First-principles data

r²SCAN+rVV10 predicts that the yttrium tin telluride Y4SnTe3 (I4/mmm) (remark: metallic, and in good metals electrons carry most of the heat) has a Pugh's ratio B/G of 1.74, a compressional wave velocity of 4.34 km s⁻¹, a transverse speed of sound of 2.47 km s⁻¹, a vm of 2.75 km s⁻¹, a θ_Debye of 266 K and a minimum lattice thermal conductivity κ_min of 0.54 W/(m·K).
r²SCAN+rVV10 gives TaAg3Te2Se2 (Cmm2) a Pugh's ratio B/G of 2.27, a compressional wave velocity of 2.46 km s⁻¹, a transverse speed of sound of 1.29 km s⁻¹, a vm of 1.45 km s⁻¹, a θ_Debye of 138 K and a minimum lattice thermal conductivity κ_min of 0.29 W/(m·K).
r²SCAN+U predicts that the sodium iron chloride Na2Fe3Cl8 (R-3) has a Pugh's ratio B/G of 2.44, a compressional wave velocity of 3.99 km s⁻¹, a transverse speed of sound of 2.05 km s⁻¹, a vm of 2.30 km s⁻¹, a θ_Debye of 240 K and a minimum lattice thermal conductivity κ_min of 0.55 W/(m·K).
r²SCAN+U predicts that Ni2SrTeO6 (R3) has a Pugh's ratio B/G of 2.28, a compressional wave velocity of 6.06 km s⁻¹, a transverse speed of sound of 3.19 km s⁻¹, a vm of 3.56 km s⁻¹, a θ_Debye of 463 K and a minimum lattice thermal conductivity κ_min of 1.3 W/(m·K).